DFT results

| Formula | Space group | Theory | n-type DOS effective mass md* at the HSE06 level [m_e] |
|---|---|---|---|
| lead bismuth selenide Pb12Bi2Se15 | R-3m | HSE06 with spin-orbit coupling where it matters, at 300 K | 0.73 |
| ordered GeSe0.5S0.5 | P2_1/m | HSE06 with spin-orbit coupling where it matters, at 300 K | 2.28 |